First-principles data

* a-Sn24.2Zn9.9Hf2.6O63.4: r2SCAN+rVV10 (remark: a learned potential made the glass) lattice vibrational entropy at room temperature 2.45 k_B per atom, E_ZPE 66.5 meV/atom
* a-Al25.1B13Mg2.4O59.5: r2SCAN+rVV10 (remark: a learned potential made the glass) lattice vibrational entropy at room temperature 1.55 k_B per atom, E_ZPE 103 meV/atom
* a-Zr22.3Si11O66.7: r2SCAN+rVV10 (remark: a learned potential made the glass) lattice vibrational entropy at room temperature 2.08 k_B per atom, E_ZPE 80.0 meV/atom
* a-GeSbTe (atomic ratio Ge:Sb:Te = 17:48:35): r2SCAN+rVV10 (remark: a learned potential made the glass) lattice vibrational entropy at room temperature 5.75 k_B per atom, E_ZPE 19.0 meV/atom
* a-AgGeSbTe (atomic ratio Ag:Ge:Sb:Te = 13:19:38:30): r2SCAN+rVV10 (remark: a learned potential made the glass) lattice vibrational entropy at room temperature 5.74 k_B per atom, E_ZPE 19.1 meV/atom
* a-Ta16.9Ba6.2Ti5.5Ge3.9O67.4: r2SCAN+rVV10 (remark: a learned potential made the glass) lattice vibrational entropy at room temperature 2.57 k_B per atom, E_ZPE 69.5 meV/atom
* a-Nb18.7Ti6.9Zr4.5O69.8: r2SCAN+rVV10 (remark: a learned potential made the glass) lattice vibrational entropy at room temperature 2.27 k_B per atom, E_ZPE 71.9 meV/atom
* amorphous Co65B30Fe5: r2SCAN (remark: a learned potential made the glass) lattice vibrational entropy at room temperature 2.72 k_B per atom, E_ZPE 55.3 meV/atom
* CoB metallic glass (atomic ratio Co:B = 84:16): r2SCAN (remark: a learned potential made the glass) lattice vibrational entropy at room temperature 3.21 k_B per atom, E_ZPE 45.3 meV/atom
* a-GeTeSe (atomic ratio Ge:Te:Se = 6:60:34): r2SCAN+rVV10 (remark: a learned potential made the glass) lattice vibrational entropy at room temperature 5.83 k_B per atom, E_ZPE 19.7 meV/atom
* amorphous As5Se67Te28: r2SCAN+rVV10 (remark: a learned potential made the glass) lattice vibrational entropy at room temperature 5.62 k_B per atom, E_ZPE 21.6 meV/atom
* a-InSeS (atomic ratio In:Se:S = 6:67:27): r2SCAN+rVV10 (remark: a learned potential made the glass) lattice vibrational entropy at room temperature 4.99 k_B per atom, E_ZPE 28.7 meV/atom